{"formula": "Mn3Ag3O4", "sg": "R-3m", "xc": "PBEsol+SOC", "remark": "not the ground state", "near-Fermi-level density of states (DOS, window half-width ≈ 0.2 eV) [states/eV per atom]": 0.340, "maximum site-projected spin moment [μB]": 4.078, "maximum magnitude of the site-projected orbital moment [μB]": 0.011}
{"formula": "cubic LaH₃", "case": "p-type conduction", "xc": "HSE06+SOC", "Seebeck coefficient (1e+18 cm⁻³ doping, 900 K) [μV/K]": 2, "Seebeck coefficient (1e+19 cm⁻³ doping, 900 K) [μV/K]": 53, "Seebeck coefficient (1e+20 cm⁻³ doping, 900 K) [μV/K]": 102}
{"formula": "Mg₄TeS₃", "sg": "Amm2", "xc": "LDA (VWN)", "theoretical Eg [eV]": 1.85}
{"formula": "Zr2N2S", "sg": "P63/mmc", "xc": "r2SCAN shifted to the HSE06 gap", "n(0)": 2.82, "electronic dielectric constant": 7.93, "RI at 589 nm": 2.98, "long-wavelength Δn": 0.012, "Δn at 589 nm": 0.024, "direct absorption onset at α = 1 μm⁻¹ [eV]": 3.32}
{"formula": "IrPdNi₂Ge₂ (iridium palladium nickel germanide)", "sg": "P4mm", "xc": "MACE-MPA-0 (machine-learned potential)", "minimum optical phonon frequency ω_min at the Γ point (imaginary modes negative) [cm^-1]": 79.34}
{"formula": "Sc₃FeGe₃ (scandium iron germanide)", "sg": "C2/m", "xc": "DFT (r2SCAN)", "N(EF) [per eV per atom]": 0.44}
{"formula": "amorphous Al₀.₅₈Si₀.₄₂O₁.₂₈₆N₀.₂₈₂", "xc": "r2SCAN+rVV10", "remark": "a learned potential made the glass; this method failed its lab check; its conductivities tend to be low", "thermal conductivity at room temperature from Allen-Feldman theory [W/(m·K)]": 1.15, "thermal diffusivity (300 K) [mm²/s]": 0.537}
{"formula": "SrCaCr(PO₄)₂", "sg": "P1̄", "xc": "r2SCAN+U", "bulk modulus [GPa]": 77}
{"formula": "CuNiInF₆ (copper nickel indium fluoride)", "sg": "P3̄1c", "case": "at 300 kelvin", "xc": "r2SCAN+U", "a-axis lattice thermal conductivity [W/(m·K)]": 1.3, "κ_lat (b axis) [W/(m·K)]": 1.3, "c-axis lattice thermal conductivity [W/(m·K)]": 0.89}
{"formula": "ClF", "sg": "P2₁/c", "xc": "r2SCAN+rVV10", "main component Vzz of the EFG tensor at Cl [×10²¹ V/m²]": 66.1, "asymmetry parameter of the electric field gradient at Cl": 0.21, "unsigned quadrupole coupling constant (QCC) of Cl [MHz]": 131, "highest NQR transition frequency for Cl [MHz]": 65.8, "main component Vzz of the EFG tensor at F [×10²¹ V/m²]": 39.0, "asymmetry parameter of the electric field gradient at F": 0.03}
{"formula": "Y₄Zr₃O₁₂ (yttrium zirconium oxide)", "sg": "P1̄", "case": "oxygen vacancy defect, 2i position, fractional coordinates 0.17, 0.43, 0.57", "xc": "r2SCAN with HSE06 band edges", "remark": "further charges may be stable", "emission FWHM at room temperature for hole capture in charge state +1 [eV]": 0.69}
{"formula": "V-Cu-Zn compound VCu₂Zn₃", "sg": "P4/mmm", "xc": "DFT (r2SCAN)", "log-log slope of magnetic moment versus volume": 1.74, "bulk modulus of elasticity [GPa]": 128}
{"formula": "NaCrHf₂F₁₁ (sodium chromium hafnium fluoride)", "sg": "P1̄", "xc": "r2SCAN+U", "formation enthalpy [eV atom⁻¹]": -3.69}
{"formula": "Cs2PbCl6", "sg": "Fm-3m", "case": "at 300 K", "xc": "r2SCAN+rVV10", "frequency at which the normalised accumulated lattice thermal conductivity reaches 50% [cm^-1]": 27, "frequency at which the normalised accumulated lattice thermal conductivity reaches 90% [cm^-1]": 67}
{"formula": "Al₄GeO₈", "sg": "C2/m", "case": "silicon at the aluminum position, 4i site at (0.46, 0, 0.29), under the growth conditions most favorable for the defect", "xc": "r2SCAN with HSE06 band edges", "remark": "further charges may be stable", "energy of defect formation with the Fermi level at the gap centre [eV]": 0.36}
{"formula": "Sr₅Ga₆O₁₄ (strontium gallium oxide)", "sg": "P2₁/c", "case": "free carriers (electrons)", "xc": "HSE06+SOC", "Seebeck coefficient (1e+18 cm⁻³ doping, 600 K) [μV/K]": -456, "Seebeck coefficient (1e+19 cm⁻³ doping, 600 K) [μV/K]": -262, "Seebeck coefficient (1e+20 cm⁻³ doping, 600 K) [μV/K]": -100}
{"formula": "Ba₃InGaSi₂ (barium indium gallium silicide)", "sg": "Imm2", "xc": "DFT (r2SCAN)", "C11 [GPa]": 85.7, "C12 [GPa]": 15.4, "C13 [GPa]": 19.1, "C22 [GPa]": 65.1, "C23 [GPa]": 23.2, "C33 [GPa]": 65.4}
{"formula": "K2ZnSnBi2", "sg": "P3m1", "xc": "DFT (r2SCAN)", "minimum optical phonon frequency ω_min at the Γ point (imaginary modes negative) [cm^-1]": 13.62}
{"formula": "C₁₀H₁₀N₂NaO₄ReS₂", "sg": "P1̄", "xc": "hybrid DFT (HSE06)", "theoretical Eg [eV]": 3.66}
{"formula": "Cr-Co compound CrCo₂", "sg": "P6₃/mmc", "xc": "PBEsol+SOC", "near-Fermi-level density of states (DOS, window half-width ≈ 0.2 eV) [states/eV per atom]": 1.101}
{"formula": "In4As3P", "sg": "Pmm2", "case": "As vacancy, site 1c at 0.5 0 0.25", "xc": "r2SCAN+rVV10 with HSE06 band edges", "(+3/+1) CTL above the VBM [eV]": 0.01, "(+3/+1) CTL below the CBM [eV]": 0.62, "(+1/−1) CTL above the VBM [eV]": 0.51, "(+1/−1) CTL below the CBM [eV]": 0.12}
{"formula": "Li2ZnSn", "sg": "Fm-3m", "xc": "DFT (r2SCAN)", "DOS at the Fermi level (SOC included) [per eV per atom]": 0.25}
{"formula": "MnSb₂Te₄", "sg": "C2/m", "xc": "hybrid DFT (HSE06)", "theoretical Eg^dir [eV]": 1.10, "bandgap calculated with spin–orbit coupling (SOC) [eV]": 0.91}
{"formula": "Sc-Ti-Ga compound Sc₂TiGa₉", "sg": "P4/mmm", "case": "silicon at the gallium position (site 4 of 4), 1 of 18 replaced", "xc": "vdW-DF2", "near-Fermi-level density of states (DOS, window half-width ≈ 0.4 eV) [states/eV per atom]": 0.439}